First-principles data

We ran r2SCAN+rVV10 on a PdP2O6(010) (Pmna)/CdSe(110) (F-43m) stack and found that its minimum interfacial distance is 2.26 Å.
We ran r2SCAN+DMFT at 600 K on Ba2NbO4 [I4/mmm] and found that its magnetic-ion contribution to the states at the poorer edge of the DMFT gap (0 if there is no gap or a wide band sets it) is 0.00 %.
When BaCHF2 [P-1] is calculated with r2SCAN+rVV10, the net spin moment is 0.00 μ_B/atom.
We ran DFT-r2SCAN on ZrOsGe [P-62m] (remark: metallic, and in good metals electrons carry most of the heat) and found that its B/G ratio is 2.03, its speed of sound (longitudinal) is 5.47 km/s, its v_t is 2.98 km/s, its average sound speed v_avg is 3.33 km/s, its Debye temperature T_D is 388 K and its glass limit of κ_lat is 0.98 W/(m·K).